Calculations on NaLa3GeS3 (I4132, no. 214) with r2SCAN+rVV10 yield a net moment per formula unit of 0.00 μB.